Calculated properties

NaPa3Rb3Se8 (R-3m) by r²SCAN+rVV10 => electrons per atom (filled shells, Rb 4p) 6.0, band centre from the valence band top (filled shells, Rb 4p) -12.06 eV, electrons per atom (filled shells, Pa 6d) 2.4, electrons per atom (filled shells, Pa 5f) 1.8, band centre from the valence band top (filled shells, Pa 5f) -1.04 eV, electrons per atom (filled shells, Se 4p) 4.6
BaIn2MgZn (I-4m2) by r2SCAN meta-GGA => electrons per atom (filled shells, In 5p) 3.2, band centre from the Fermi level (filled shells, In 5p) -1.74 eV